We ran r²SCAN+rVV10 on MgTi$_{3}$Se$_{6}$ in P2$_{1}$/m and found that its formation energy is -1.3 eV/atom.
When C$_{13}$H$_{9}$NO$_{3}$ in P$\bar{1}$ is calculated with r²SCAN+rVV10, the formation energy is -0.1 eV/atom.
We ran r²SCAN on Cu$_{2}$MgAlS$_{4}$ in I$\bar{4}$2m and found that its formation energy is -0.9 eV/atom.
We ran HSE06 on BaPtInSn2 in Imm2 and found that its formation energy is -0.7 eV/atom.
When Zr$_{2}$Hf$_{3}$Ir in R$\bar{3}$m is calculated with rSCAN (remark: doubtful: it includes the strain energy of another functional's geometry), the formation energy is -0.4 eV/atom.
When InTe$_{2}$ in Cc is calculated with r²SCAN+rVV10, the formation energy is -0.3 eV/atom.
We ran PBEsol on Ni4FeAl5 in P4/mmm and found that its formation energy is -0.6 eV/atom.
When NbPd$_{12}$Cu$_{6}$ in R$\bar{3}$ is calculated with r²SCAN, the formation energy is -0.2 eV/atom.
We ran r²SCAN+rVV10 on RuCu$_{11}$ in C2/m and found that its formation energy is 0.1 eV/atom.
When Na$_{2}$CaCuF$_{6}$ in P2$_{1}$/c is calculated with r²SCAN+U, the formation energy is -3.0 eV/atom.
When Mn$_{4}$Co$_{8}$Sn$_{3}$Si in R$\bar{3}$m is calculated with SevenNet-l3i5 (machine-learned potential), the formation energy is -0.2 eV/atom.
We ran r²SCAN+rVV10 on C11H10O3 in P21 and found that its formation energy is -0.2 eV/atom.
When MnAu2 in I4/mmm is calculated with PET-OMat-S (machine-learned potential), the formation energy is -0.1 eV/atom.
We ran PBEsol on Sc$_{2}$YSe in R3m and found that its formation energy is -0.8 eV/atom.
When Y$_{2}$Sc$_{6}$SbAs$_{7}$ in Imm2 is calculated with MS-B86bl, the formation energy is -1.4 eV/atom.
When Cs2CrH5 in P4/mmm is calculated with r²SCAN, the formation energy is -0.2 eV/atom.
When CoPtAsO$_{6}$ in P$\bar{3}$1c is calculated with r²SCAN+U, the formation energy is -1.1 eV/atom.
When Sn$_{2}$WSe$_{4}$Te$_{2}$ in P3m1 is calculated with LAK (remark: doubtful: it includes the strain energy of another functional's geometry), the formation energy is 0.0 eV/atom.
We ran vdW-DF on Y6Au4AlGa in I4/mmm (remark: doubtful: it includes the strain energy of another functional's geometry) and found that its formation energy is -0.8 eV/atom.
We ran r²SCAN on LuYMnAl$_{3}$ in P6$_{3}$mc and found that its formation energy is -0.5 eV/atom.
When RhPt$_{2}$Zn in Cmmm is calculated with PET-OMat-S (machine-learned potential), the formation energy is -0.3 eV/atom.
We ran r²SCAN on Na$_{2}$Cu$_{2}$ZrS$_{4}$ in C2/m and found that its formation energy is -1.2 eV/atom.
When In2Al4P3Bi3 in P3m1 is calculated with LDA (remark: doubtful: it includes the strain energy of another functional's geometry), the formation energy is -0.1 eV/atom.
We ran r²SCAN on YNi$_{4}$Si in Cmmm and found that its formation energy is -0.6 eV/atom.